DFT results

Sc5Sn3 [P6_3/mcm, #193] was studied in optB86b-vdW, where its total spin moment equals 0.00 μB/formula unit.